DFT results

Be3(PO4)2·2H2O (space group No. 15) by DFT (r2SCAN) => E_hull 0.0 meV per atom, cohesive energy per atom 5.15 eV atom⁻¹, density ρ 2.43 g/cm³
thallium(I) nitrate-II by DFT (r2SCAN) => E_hull 0.0 meV per atom, cohesive energy per atom 3.67 eV atom⁻¹, density ρ 5.87 g/cm³, energy of formation including the spin-orbit interaction -0.553 eV atom⁻¹; vs measured: TlNO3 (Pnma): formation enthalpy -243.93 kJ/mol (298 K); TlNO3 (orthorhombic, Pnma): density 5.56 g/cm³ (single crystal)
Ba2GaNpO6 (space group No. 225) by DFT (r2SCAN) => E_hull 10 meV per atom, cohesive energy per atom 5.84 eV atom⁻¹, density ρ 7.85 g/cm³, energy of formation including the spin-orbit interaction -3.025 eV atom⁻¹
RaSrZrSnO6 (space group No. 216) by DFT (r2SCAN) => E_hull 27 meV per atom, cohesive energy per atom 5.91 eV atom⁻¹, density ρ 7.15 g/cm³, energy of formation including the spin-orbit interaction -2.980 eV atom⁻¹
AgMgVCl6 (space group No. 163) by r2SCAN+U => E_hull 8 meV per atom, density ρ 3.23 g/cm³
KMnCl4 (space group No. 15) by r2SCAN+U+rVV10 => E_hull 52 meV per atom, density ρ 2.29 g/cm³
K2BrCl (space group No. 166) by r2SCAN+rVV10 => E_hull 3 meV per atom, cohesive energy per atom 3.29 eV atom⁻¹, density ρ 2.47 g/cm³
Cs4CmO4 (space group No. 12) by r2SCAN+rVV10 => E_hull 0.0 meV per atom, cohesive energy per atom 3.98 eV atom⁻¹, density ρ 6.52 g/cm³, total magnetization 0.00 μB per formula unit, energy of formation including the spin-orbit interaction -1.933 eV atom⁻¹
KHg(OCN)3 (space group No. 62) by DFT (r2SCAN) => E_hull 191 meV per atom, cohesive energy per atom 4.91 eV atom⁻¹, density ρ 3.38 g/cm³, energy of formation including the spin-orbit interaction -0.629 eV atom⁻¹
Cs3K3SrI8 (space group No. 166) by r2SCAN+rVV10 => E_hull 33 meV per atom, cohesive energy per atom 3.01 eV atom⁻¹, density ρ 3.47 g/cm³, energy of formation including the spin-orbit interaction -1.747 eV atom⁻¹
sulfur dichloride (SCl2) (space group No. 19) by r2SCAN+rVV10 => E_hull 61 meV per atom, cohesive energy per atom 2.15 eV atom⁻¹, density ρ 2.26 g/cm³
FrAg2F7 (space group No. 15) by DFT (r2SCAN) => E_hull 0.0 meV per atom, density ρ 5.19 g/cm³, energy of formation including the spin-orbit interaction -1.618 eV atom⁻¹